DFT results

When Sr2IrH5 [I4mm] is calculated with r²SCAN, the formation energy is -0.70 eV per atom. We ran r2SCAN+rVV10 on Ba2As [I4/mmm] and found that its formation energy is -1.08 eV per atom. When TlBr [I41md] is calculated with rev-vdW-DF2, the formation energy is -0.82 eV per atom. When TlBr (Pm-3m) is measured, the formation enthalpy is -41.5 kcal/mol (298 K). We ran r2SCAN+rVV10 on Ba2Fe2O5 [Pmna] and found that its formation energy is -2.35 eV per atom.